DFT results

TlIF4 in I4/mcm, #140 was studied in r2SCAN, where its magnetic moment equals 0.00 μB per formula unit.